r²SCAN predicts that Ni3Se4S2 (space group Pnnm) has a formation energy from the elements of -0.33 eV atom⁻¹.
SevenNet-l3i5 (machine-learned potential) predicts that Cs2 La2 S1 Se3 (space group P3m1) has a formation energy from the elements of -1.84 eV atom⁻¹.
RPA@r2SCAN predicts that intermetallic RuIn2 (space group P4/mmm) has a formation energy from the elements of -0.12 eV atom⁻¹.
MACE-MPA-0 (machine-learned potential) gives intermetallic La2Co2ZnCd (space group P-3m1) a formation energy from the elements of -0.05 eV atom⁻¹.
r2SCAN+D3(BJ) gives Sb1 Se2 (space group P-3m1) a formation energy from the elements of -0.19 eV atom⁻¹.
optPBE-vdW gives NbCrMo2C2N2 (space group P-3m1) a formation energy from the elements of -0.39 eV atom⁻¹.
r²SCAN gives cesium rubidium yttrium fluoride (CsRb2YF6) (space group C2/m) a formation energy from the elements of -3.54 eV atom⁻¹.
PET-OMat-S (machine-learned potential) gives intermetallic Co3Al (space group P4/mmm) a formation energy from the elements of -0.22 eV atom⁻¹.